Within PET-MAD-S 1.6 (machine-learned potential), Bi$_2$InTe$_4$Cl (C2/m) is found to have an enthalpy of formation of -0.44 eV per atom.
Zr$_2$V$_3$Al (R$\bar{3}$m) was studied in BEEF-vdW, where its mean atomic volume equals 17.0 Å³/atom.